Calculated properties

VNiPtSi$_{3}$ in I2$_{1}$2$_{1}$2$_{1}$, orthorhombic; PET-OMat-S (machine-learned potential); cell volume 357.9 Å³; number of formula units Z 4; volume per atom 14.91 Å³
(SOCl$_{2}$)$_{2}$(Cl$_{2}$) in P-1, triclinic; r2SCAN+rVV10; cell volume 250.8 Å³; number of formula units Z 1
Ta3Nb2VN3 in Cm; r2SCAN; cell volume (Z = 2) 232.7 Å³
K$_{2}$Fe$_{2}$TiO$_{6}$ in C222$_{1}$, orthorhombic; HSE06; cell volume (44 atoms) 791.1 Å³